DFT results

Task: estimate the r2SCAN+rVV10 result for RuCuSb6 (#12).
Answer: cell volume (32 atoms) 805.8 Å³

Q: What does MS-B86bl give for Ni2CuAl (#47)?
A: The cell volume (Z = 1) is 45.28 Å³.